Calculated properties

CaZr5O11 in Cmcm, No. 63
functional: r2SCAN
cell volume (68 atoms): 988.7 Å³

CaZnP in C2/m, No. 12
functional: PET-OMat-S (machine-learned potential)
cell volume: 258.3 Å³
number of formula units Z: 4

TiMoGaC in P-3m1
functional: r2SCAN
cell volume: 107.0 Å³
number of atoms in the cell: 8
volume per atom: 13.37 Å³

ScAl2Ga2N5 in Imm2, No. 44
functional: PBEsol
unit cell volume: 230.9 Å³
number of formula units Z: 2

Cd2MgS2Se in Imm2
functional: PET-MAD-S 1.6 (machine-learned potential)
unit cell volume (12 atoms): 306.3 Å³

V2ReRu in Fm-3m, No. 225
functional: r2SCAN
unit cell volume: 217.4 Å³
number of atoms in the cell: 16

Nb8Ta3AlMo4 in Pm-3m, No. 221
functional: PET-OMat-S (machine-learned potential)
cell volume V: 279.8 Å³
number of atoms in the cell: 16

CoNi5In2 in I4/mmm, No. 139
functional: HSE06
remark: doubtful: it relaxed to a cell whose proportions differ from the given one's by over 8%
unit cell volume: 211.9 Å³
number of atoms in the cell: 16

Pt5PdCo6 in Immm, No. 71
functional: PBEsol
unit cell volume (Z = 2): 309.7 Å³

Ba2Pt4Ge3As in P-4m2, No. 115
functional: r2SCAN
unit-cell volume (10 atoms): 210.0 Å³

Tl2BiP2S7 in C2/c, No. 15
functional: HSE06
conventional cell volume (Z = 8): 2668 Å³
volume per atom: 27.79 Å³

BaRh4Al2As2 in I4/mmm, No. 139
functional: r2SCAN
unit cell volume (18 atoms): 319.9 Å³
volume per atom: 17.77 Å³

Pb5S2SeTe2 in R3m
functional: PBEsol
unit-cell volume (hexagonal axes): 943.4 Å³
number of formula units Z: 3

NbSi3C4 in R3m, No. 160
functional: r2SCAN
cell volume V (hexagonal axes): 271.6 Å³
number of atoms in the cell: 24
volume per atom: 11.32 Å³

PtSiO4 in P-1, No. 2
functional: r2SCAN
unit cell volume (Z = 12): 956.9 Å³
volume per atom: 13.29 Å³

alpha-Zr in P63/mmc, No. 194
functional: rSCAN
cell volume (2 atoms): 46.72 Å³
volume per atom: 23.36 Å³

AgCd2AlSe4 in P1
functional: PBEsol
volume of the unit cell (Z = 1): 209.3 Å³

CdZn3TeSe3 in Pm, No. 6
functional: AM05
volume of the conventional unit cell (8 atoms): 202.9 Å³
volume per atom: 25.37 Å³

Pr2SnSi2S8 in Cc
functional: r2SCAN
cell volume V (52 atoms): 1276 Å³

Cu2MgSiSeS3 in Cm, No. 8
functional: r2SCAN+rVV10
unit-cell volume: 306.4 Å³
number of atoms in the cell: 16
volume per atom: 19.15 Å³

MgGePSb in R3m
functional: PBE
unit cell volume (hexagonal axes, Z = 3): 330.2 Å³

Ge6SSe3Te2 in Cm, No. 8
functional: r2SCAN
unit cell volume (24 atoms): 597.9 Å³
volume per atom: 24.91 Å³

Pb4Zn3SnSe4Te4 in C2/m, No. 12
functional: PBEsol
conventional cell volume: 854.8 Å³
number of atoms in the cell: 32

L10 NiCu
functional: PW91
unit-cell volume (2 atoms): 22.76 Å³
volume per atom: 11.38 Å³

Al2RuPd in Fm-3m, No. 225
functional: optB88-vdW
cell volume: 225.2 Å³
number of formula units Z: 4

BeCl2 in P-3m1, No. 164
functional: PBEsol+D3(BJ)
cell volume: 48.62 Å³
number of atoms in the cell: 3

thortveitite-type Cr2P2O7
functional: r2SCAN
remark: not the ground state
cell volume V (22 atoms): 258.3 Å³

Li2CrO3 in R3m
functional: r2SCAN+U
unit cell volume (hexagonal axes, 36 atoms): 303.5 Å³

Si5C in P3m1, No. 156
functional: GFN1-xTB (tight binding)
unit cell volume (Z = 1): 109.8 Å³
volume per atom: 18.30 Å³

CuAlGaO4 in Imma, No. 74
functional: MACE-MPA-0 (machine-learned potential)
unit cell volume: 286.0 Å³
number of formula units Z: 4
volume per atom: 10.21 Å³

ReMoO6 in P4/mmm, No. 123
functional: PBE
remark: doubtful: the cells may differ in a second way, such as a distortion that only some of them made, so their differences needn't come from the stated change
unit cell volume: 109.3 Å³
number of atoms in the cell: 8

Zr2S3 in C2/m
functional: SCAN
cell volume (Z = 4): 408.5 Å³